When Li4RaSb2 (space group R-3m) is calculated with HSEsol, the cell volume V (hexagonal axes, Z = 3) is 522.0 Å³ and the volume per atom is 24.85 Å³.
We ran r2SCAN meta-GGA on monoclinic Cu3Au2Sn (space group C2/m) and found that its unit cell volume (12 atoms) is 186.8 Å³.
We ran rMS-RPBEl on hexagonal Sc2S (space group P63mc) and found that its volume of the conventional unit cell is 127.1 Å³ and its number of formula units Z is 2.
When triclinic AgGaIBr3 (space group P1) is calculated with r2SCAN+rVV10, the unit cell volume (6 atoms) is 197.9 Å³ and the volume per atom is 32.99 Å³.
When tetragonal Sr2CuO2Br2 (space group I4/mmm) is calculated with r2SCAN+D3(BJ), the unit cell volume (Z = 2) is 272.4 Å³ and the volume per atom is 19.46 Å³.
We ran r2SCAN+rVV10 on monoclinic Al4Te3S3 (space group Cm) and found that its cell volume is 550.2 Å³ and its number of atoms in the cell is 20.
When Pt2Te3 (space group R-3m) is calculated with optB86b-vdW, the unit-cell volume (hexagonal axes, 30 atoms) is 724.2 Å³.
When rhombohedral CsRb3Gd4S8 (space group R-3m) is calculated with HSE12, the volume of the unit cell (hexagonal axes) is 1371 Å³ and the number of formula units Z is 3.
We ran MACE-MPA-0 (machine-learned potential) on orthorhombic NiCrO4 (space group Cmcm) and found that its unit cell volume is 294.4 Å³, its number of atoms in the cell is 24 and its volume per atom is 12.27 Å³.
When tetragonal AlGe2Sb (space group I-42d) is calculated with SevenNet-l3i5 (machine-learned potential), the volume of the conventional unit cell (16 atoms) is 432.3 Å³.
We ran r2SCAN meta-GGA on rhombohedral Na4SnP2 (space group R-3m) and found that its volume of the conventional unit cell (hexagonal axes, 21 atoms) is 544.7 Å³.
We ran rVV10 on orthorhombic C6H3I3 (space group P212121) and found that its volume of the conventional unit cell is 873.0 Å³, its number of atoms in the cell is 48 and its volume per atom is 18.19 Å³.